Within HSEsol, Sr2GeO4 in Fddd (+1.6% uniaxial strain along [100]) is found to have a calculated min. direct gap of 5.152 eV.

H4 I2 Mg1 O2 in C2/m was studied in r²SCAN+D3(BJ), where its calculated min. direct gap equals 4.572 eV.